Calculated properties

## Si7C (space group P-4m2, tetragonal), (110) in-plane biaxial strain of -2.4%, no out-of-plane cell relaxation
mBEEF results
theoretical band gap: 0.00 eV

## NaFe3O5 (space group Pnnm, orthorhombic)
r2SCAN+U results
elastic constant (C44): 55.3 GPa
elastic constant (C55): 60.7 GPa
elastic constant (C66): 72.6 GPa

## K2PbTh2Te6 (space group C2/m, monoclinic)
r2SCAN+rVV10 results
distance to the next valence band: 0.14 eV

## ordered Hf0.5Ti0.5S2(100) slab (space group C2/m, monoclinic), outermost layer 2 S, subsurface HfTi
r2SCAN+rVV10 results
outer atoms move out from slab middle (S): 0.01 Å

## MgFeV(P2O7)2 (space group P1)
r2SCAN+U shifted to the HSE06 gap results
refractive index at 589 nm (at 57° from b): 1.66
refractive index at 589 nm (at 41° from c): 1.72
refractive index at 589 nm (at 35° from a): 1.74

## Li8PtO6 (space group R-3, rhombohedral)
r2SCAN results
mean electron mass: 3.50 m_e

## Bi5Rh2O12 (space group C2/m)
r2SCAN results
width of hyperbolic range: 0.64 eV
mean interband ε2 from 800 to 2500 nm: 9.2

## ThCo2Ge2 (space group I4/mmm), (105) surface
r2SCAN results
work function: 3.78 eV

## BiMg2O2(PO4) (space group Cmcm, orthorhombic), free holes
r2SCAN + spin-orbit coupling results
highest power factor over relaxation time (300 K): 22 ×10¹⁰ W/(m K² s)
highest power factor over relaxation time (600 K): 37 ×10¹⁰ W/(m K² s)
highest power factor over relaxation time (900 K): 41 ×10¹⁰ W/(m K² s)

## MgAl2SnS5 (space group P-3m1, trigonal)
r2SCAN+rVV10 results
bulk modulus: 37 GPa

## Ti3Co (space group P63/mmc, hexagonal), in the Ti3Ga lattice
optB88-vdW results
density of states within about 0.2 eV of the Fermi level: 1.839 states/eV per atom

## La4Ni2In3 (space group P2/m, monoclinic)
r2SCAN results
elastic constant (C44): 33.4 GPa
elastic constant (C55): 13.9 GPa
elastic constant (C66): 28.6 GPa
elastic constant (C15): 7.2 GPa
elastic constant (C25): 3.0 GPa
elastic constant (C35): 1.3 GPa

## V4MoRu (space group P4/mmm, tetragonal)
r2SCAN results
mean Bader charge (V): 0.51 e
mean Bader charge (Mo): -0.72 e
mean Bader charge (Ru): -1.31 e

## Ca3Zn2Si2 (space group C2/m, monoclinic)
r2SCAN results
absorption of a small sphere in water (400 to 700 nm): 17 μm²/μm³
absorption of a small sphere in water (700 to 1350 nm): 7.8 μm²/μm³

## ZnTe
r2SCAN results
lattice constant a: 6.114 Å
density: 5.609 g/cm³
mean distance to the nearest neighbour: 2.647 Å
shortest distance from Zn to its first shell of neighbours: 2.647 Å
longest distance from Zn to its first shell of neighbours: 2.647 Å
experiment: a = 6.1 Å (bulk), density = 5.72 g/cm³ (zincblende, 300 K)

## BaTiSe3 (space group P63/mmc), holes
HSE06 + spin-orbit coupling results
highest power factor over relaxation time (300 K): 8.5 ×10¹⁰ W/(m K² s)
highest power factor over relaxation time (600 K): 41 ×10¹⁰ W/(m K² s)
highest power factor over relaxation time (900 K): 70 ×10¹⁰ W/(m K² s)

## Bi2ScO4F (space group P4/mmm, tetragonal)
r2SCAN results
field gradient Vzz (F): -0.22 ×10²¹ V/m²
field gradient's asymmetry (F): 0.00

## ZrMo6S8 (space group R-3, rhombohedral)
r2SCAN results
energy of formation: -0.93 eV/atom

## CdNi5 (space group Cmmm, orthorhombic)
PBEsol results
bulk modulus: 189 GPa

## YMg2Ge (space group P4/mmm)
r2SCAN results
colour CIELAB (L*): 80
colour CIELAB (a*): -3
colour CIELAB (b*): -2
colour CIELAB (C*): 4

## AuZnGa2 (space group P21/m, monoclinic)
r2SCAN results
elastic constant (C11): 107 GPa
elastic constant (C12): 72.7 GPa
elastic constant (C13): 80.4 GPa
elastic constant (C22): 139 GPa
elastic constant (C23): 49.8 GPa
elastic constant (C33): 173 GPa

## SrAlBi2 (space group P4/mmm, tetragonal)
LDA results
remark: without LO-TO splitting
top optical phonon: 159 cm-1

## Sr2LaNpO6 (space group P21/c)
r2SCAN+U results
energy above hull: 28 meV/atom
density: 6.61 g/cm³

## ordered Mg0.25Cd0.25Zn0.5O (space group Pm, monoclinic), biaxially strained by +2% in the (010) plane
PBEsol results
theoretical smallest direct gap: 0.652 eV